DFT results

Within GGA-PBE, AuCa2Ge (#38) is found to have a cell volume V (Z = 2) of 205.8 Å³ and a volume per atom of 25.73 Å³.

K2OsO2Br2Cl2 (Fmmm) was studied in MS0, where its cell volume V (Z = 4) equals 932.5 Å³ and its volume per atom equals 25.90 Å³.

ZrNbCH (#164) was studied in GGA-PBE, where its cell volume V (8 atoms) equals 96.16 Å³.

alpha-RbN3 (I4/mcm) was studied in r²SCAN, where its cell volume V equals 298.1 Å³, its number of formula units Z equals 4 and its volume per atom equals 18.63 Å³.